Computed values

When barium lanthanum aluminum oxide (BaLaAlO4) (space group I4mm) is calculated with GGA-PBEsol, the energy of formation is -3.20 eV per atom. When AlTi4CN2 (space group P63/mmc) is calculated with GGA-PBEsol, the energy of formation is -1.38 eV per atom. When zirconium molybdenum silicide (Zr2MoSi2) (space group P4/mbm) is calculated with r2SCAN meta-GGA, the energy of formation is -0.85 eV per atom. When Cd2Pb3S2Te3 (space group Cm) is calculated with TM (remark: doubtful: it includes the strain energy of another functional's geometry), the energy of formation is -0.41 eV per atom. When Ga2Ge4O11 (space group P-1) is calculated with r²SCAN+rVV10, the energy of formation is -1.84 eV per atom. We ran GGA-PBEsol on FeLiC2O6 (space group R-3) (remark: not the ground state) and found that its energy of formation is -1.53 eV per atom. When SbAs (antimony arsenide) (space group Pnma) is calculated with r²SCAN+rVV10, the energy of formation is 0.01 eV per atom. We ran HSE06 hybrid DFT on thallium dysprosium selenide (TlDySe2) (space group R-3m) and found that its energy of formation is -1.56 eV per atom. We ran r²SCAN+U on SrLaMnO4 (space group Cmcm) and found that its energy of formation is -3.03 eV per atom. We ran MACE-MPA-0 (machine-learned potential) on Ta4CuAgAl6 (space group C2/m) and found that its energy of formation is -0.17 eV per atom. We ran r²SCAN+rVV10 on Ba7PS5 (space group Cmcm) and found that its energy of formation is -2.10 eV per atom. When FeSeO4 (ferrous selenate) (space group Cmcm) is calculated with r²SCAN+rVV10 (remark: not the ground state), the energy of formation is -1.00 eV per atom. When LiBa2Ag3Bi4 (space group P-4m2) is calculated with GGA-PBEsol, the energy of formation is -0.52 eV per atom. We ran PBEsol+D3 on Zn3MgSe2S2 (space group Cmm2) and found that its energy of formation is -0.85 eV per atom. We ran r2SCAN meta-GGA on RhSnRuO6 (space group P42nm) and found that its energy of formation is -1.29 eV per atom. When Tl3AlF6 (thallium hexafluoroaluminate) (space group R-3) is calculated with r2SCAN meta-GGA, the energy of formation is -2.73 eV per atom. When Mo2Hf3C2N3 (space group R3m) is calculated with MACE-MPA-0 (machine-learned potential), the energy of formation is -1.07 eV per atom. When Zn11Cd11NaBO24 (space group P1) is calculated with B3LYP, the energy of formation is -1.42 eV per atom. We ran r2SCAN meta-GGA on bismuth hafnium niobium oxide (BiHfNbO6) (space group P42nm) and found that its energy of formation is -2.71 eV per atom. We ran r2SCAN meta-GGA on the La-Sc-Mg compound LaScMg6 (space group P4/mmm) and found that its energy of formation is -0.07 eV per atom. When CdHg2ZnTe4 (space group Cm) is calculated with DFT-LDA (remark: doubtful: it includes the strain energy of another functional's geometry), the energy of formation is -0.24 eV per atom. When magnesium zinc nickel oxide (MgZnNiO3) (space group P3m1) is calculated with r2SCAN meta-GGA, the energy of formation is -1.88 eV per atom. We ran r²SCAN+U on a configurationally random alloy of GdV0.25Cr0.75O3 (space group Pnma) and found that its energy of formation is -3.18 eV per atom. When the Pd-Au-Bi compound Pd2AuBi (space group P4/mmm) is calculated with r2SCAN meta-GGA, the energy of formation is -0.11 eV per atom. We ran r²SCAN+U on iron scandium fluoride (Fe2ScF9) (space group P-3m1) and found that its energy of formation is -3.17 eV per atom. When CaSc2O4 (calcium scandium oxide) (space group Cmce) is calculated with HSE06 hybrid DFT, the energy of formation is -3.32 eV per atom. When Cs3TlPb2C2O6AtF3 (space group P-6m2) is calculated with r2SCAN meta-GGA, the energy of formation is -1.87 eV per atom. We ran BEEF-vdW on rock salt strontium monotelluride (space group Fm-3m) and found that its energy of formation is -1.80 eV per atom. We ran r2SCAN meta-GGA on strontium zinc oxide (Sr3ZnO) (space group Pm-3m) and found that its energy of formation is -1.20 eV per atom. When manganese hafnium selenide (MnHf3Se7) (space group C2/m) is calculated with r²SCAN+rVV10, the energy of formation is -1.42 eV per atom. When platinum gallium oxide (PtGa2O5) (space group C2/m) is calculated with HSE06 hybrid DFT, the energy of formation is -1.40 eV per atom. When GaCr4GeN2 (space group P-6m2) is calculated with r2SCAN meta-GGA, the energy of formation is -0.41 eV per atom.